{"formula": "orthorhombic CdVO₃", "sg": "Pnma, #62", "xc": "r2SCAN+U and HSE06", "highest polar longitudinal frequency [cm-1]": 964}
{"formula": "tetragonal MnRhSnO₆", "sg": "P4₂nm, #102", "xc": "PBEsol+U", "highest polar longitudinal frequency [cm-1]": 729}
{"formula": "ilmenite-type TlSbO₃", "xc": "r2SCAN and r2SCAN+rVV10", "highest polar longitudinal frequency [cm-1]": 663}
{"formula": "HgCd2Se3", "sg": "Cc", "xc": "r2SCAN and r2SCAN+rVV10", "highest polar longitudinal frequency [cm-1]": 199}
{"formula": "ZnNi4O5", "sg": "Immm", "xc": "r2SCAN+U and HSE06", "highest polar longitudinal frequency [cm-1]": 588}
{"formula": "rhombohedral InAsO₃", "sg": "R3m, #160", "xc": "r2SCAN", "highest polar longitudinal frequency [cm-1]": 759}
{"formula": "trigonal Ba₅Ta₄O₁₅", "sg": "P3̄m1, #164", "xc": "r2SCAN", "highest polar longitudinal frequency [cm-1]": 867}
{"formula": "tetragonal Cs₃NiF₇", "sg": "P4/mbm, #127", "xc": "r2SCAN+U", "highest polar longitudinal frequency [cm-1]": 662}